r2SCAN+U gives B2CaO6V [P-1, No. 2] an effective density of valence states at 300 K of 1.6e+20 per cm³, a distance to the next valence band of its spin of 1.29 eV and a distance to the valence top of the other spin of 1.29 eV.
r2SCAN+U gives BrCrLi6O5 [I-4m2, No. 119] an effective density of valence states at 300 K of 9.4e+20 per cm³, a distance to the next valence band of its spin of 1.49 eV and a distance to the valence top of the other spin of 1.57 eV.
r2SCAN predicts that C3Eu4I3LiN6 [P63/mmc, No. 194] has an effective density of valence states at 300 K of 1.5e+21 per cm³, a distance to the next valence band of its spin of 0.00 eV and a distance to the valence top of the other spin of 2.91 eV.
r2SCAN+U predicts that Ba5Co5O14 [C2] has an effective density of valence states at 300 K of 1.9e+20 per cm³, a distance to the next valence band of its spin of 0.15 eV and a distance to the valence top of the other spin of 0.05 eV.
r2SCAN gives EuMgO6SrW [F-43m, No. 216] an effective density of valence states at 300 K of 3.1e+21 per cm³ and a distance to the next valence band of its spin of 0.00 eV.
r2SCAN+U predicts that Br6CeCsIn2 [R3, No. 146] has an effective density of valence states at 300 K of 7e+20 per cm³, a distance to the next valence band of its spin of 0.01 eV and a distance to the valence top of the other spin of 0.00 eV.
r2SCAN predicts that AgF6IrRb [C2, No. 5] has an effective density of valence states at 300 K of 2e+21 per cm³, a distance to the next valence band of its spin of 0.05 eV and a distance to the valence top of the other spin of 0.22 eV.
r2SCAN+U gives Am3Cr4LaO12 [Pm, No. 6] an effective density of valence states at 300 K of 1.3e+20 per cm³, a distance to the next valence band of its spin of 0.04 eV and a distance to the valence top of the other spin of 0.98 eV.
r2SCAN+rVV10 gives CsCeVS4 [P21/m] an effective density of valence states at 300 K of 3.2e+20 per cm³, a distance to the next valence band of its spin of 0.00 eV and a distance to the valence top of the other spin of 1.73 eV.
r2SCAN predicts that CaCuPuSe3 [Cmcm, No. 63] has an effective density of valence states at 300 K of 3.8e+19 per cm³, a distance to the next valence band of its spin of 0.22 eV and a distance to the valence top of the other spin of 0.80 eV.
r2SCAN+U gives BaLa3O12Ti4 [P1, No. 1] an effective density of valence states at 300 K of 2e+20 per cm³, a distance to the next valence band of its spin of 0.06 eV and a distance to the valence top of the other spin of 0.07 eV.
r2SCAN gives Li2NpS4Tl2 [C2/m, No. 12] an effective density of valence states at 300 K of 3.1e+20 per cm³, a distance to the next valence band of its spin of 0.04 eV and a distance to the valence top of the other spin of 0.15 eV.
r2SCAN predicts that CuO11V4 [Cm, No. 8] has an effective density of valence states at 300 K of 4e+20 per cm³, a distance to the next valence band of its spin of 0.50 eV and a distance to the valence top of the other spin of 0.26 eV.
r2SCAN+rVV10 gives Rb3Sc2Se6Ti [C2/m, No. 12] an effective density of valence states at 300 K of 1.3e+20 per cm³, a distance to the next valence band of its spin of 1.01 eV and a distance to the valence top of the other spin of 0.93 eV.
r2SCAN+U predicts that Gd2V2O7 [P-1] has an effective density of valence states at 300 K of 4.6e+20 per cm³, a distance to the next valence band of its spin of 0.01 eV and a distance to the valence top of the other spin of 2.51 eV.
r2SCAN+U gives CoLa4O8 [Cmmm, No. 65] an effective density of valence states at 300 K of 9.6e+19 per cm³, a distance to the next valence band of its spin of 0.27 eV and a distance to the valence top of the other spin of 0.05 eV.
r2SCAN+U predicts that CoCr2TiO6 [R3] has an effective density of valence states at 300 K of 2.3e+21 per cm³, a distance to the next valence band of its spin of 0.00 eV and a distance to the valence top of the other spin of 0.54 eV.
r2SCAN+U gives CrO10Si4 [P-1, No. 2] an effective density of valence states at 300 K of 7.8e+20 per cm³, a distance to the next valence band of its spin of 0.03 eV and a distance to the valence top of the other spin of 1.00 eV.
r2SCAN+rVV10 gives CsGePuS3 [P21/m, No. 11] an effective density of valence states at 300 K of 6.7e+20 per cm³, a distance to the next valence band of its spin of 0.00 eV and a distance to the valence top of the other spin of 0.84 eV.
r2SCAN+U+rVV10 gives CsMnICl6 [C2] an effective density of valence states at 300 K of 4.5e+20 per cm³, a distance to the next valence band of its spin of 0.13 eV and a distance to the valence top of the other spin of 0.05 eV.
r2SCAN+U predicts that F5Fe6O7 [C2, No. 5] has an effective density of valence states at 300 K of 1.1e+20 per cm³, a distance to the next valence band of its spin of 0.11 eV and a distance to the valence top of the other spin of 0.15 eV.
r2SCAN+U gives Mn3Ni2O24P6Ti [P1, No. 1] an effective density of valence states at 300 K of 8.8e+20 per cm³, a distance to the next valence band of its spin of 0.65 eV and a distance to the valence top of the other spin of 0.02 eV.
r2SCAN+rVV10 gives CeRbS2 [R-3m, No. 166] an effective density of valence states at 300 K of 2.4e+21 per cm³, a distance to the next valence band of its spin of 2.10 eV and a distance to the valence top of the other spin of 2.07 eV.
r2SCAN+U predicts that NiReF6 [R-3] has an effective density of valence states at 300 K of 2e+21 per cm³, a distance to the next valence band of its spin of 0.00 eV and a distance to the valence top of the other spin of 2.69 eV.
r2SCAN predicts that KYb(NH2)4 [C2/c] has an effective density of valence states at 300 K of 6e+20 per cm³, a distance to the next valence band of its spin of 0.00 eV and a distance to the valence top of the other spin of 0.16 eV.
r2SCAN predicts that O8P2PuRb2 [P-3, No. 147] has an effective density of valence states at 300 K of 1.1e+21 per cm³, a distance to the next valence band of its spin of 0.09 eV and a distance to the valence top of the other spin of 0.86 eV.
r2SCAN+U+rVV10 predicts that Cl8InSn2V [P-1, No. 2] has an effective density of valence states at 300 K of 2.8e+20 per cm³, a distance to the next valence band of its spin of 0.15 eV and a distance to the valence top of the other spin of 0.16 eV.
r2SCAN+U+rVV10 predicts that Br8CsTlV2 [R-3, No. 148] has an effective density of valence states at 300 K of 3e+20 per cm³, a distance to the next valence band of its spin of 0.07 eV and a distance to the valence top of the other spin of 0.90 eV.
r2SCAN gives EuFNaNbO6Ti [Imma, No. 74] an effective density of valence states at 300 K of 1e+20 per cm³, a distance to the next valence band of its spin of 0.00 eV and a distance to the valence top of the other spin of 0.05 eV.
r2SCAN+U+rVV10 predicts that Cl6CrIn3 [R-3c, No. 167] has an effective density of valence states at 300 K of 8.1e+19 per cm³, a distance to the next valence band of its spin of 0.11 eV and a distance to the valence top of the other spin of 0.00 eV.
r2SCAN+U predicts that BaCrO8P2 [C2/m, No. 12] has an effective density of valence states at 300 K of 2.3e+20 per cm³, a distance to the next valence band of its spin of 0.27 eV and a distance to the valence top of the other spin of 0.43 eV.
r2SCAN gives Cs2LiRuH6 [P-3m1] an effective density of valence states at 300 K of 6.2e+20 per cm³, a distance to the next valence band of its spin of 0.19 eV and a distance to the valence top of the other spin of 0.43 eV.